Computed values

Crystal & Space group & Functional & net spin moment [μ_B/atom] \\
\hline
Ti$_{4}$CrC$_{2}$N$_{3}$ & R3m, #160 & DFT-r2SCAN & 0.21 \\
La6Co2Au & Immm & DFT-r2SCAN & 0.00 \\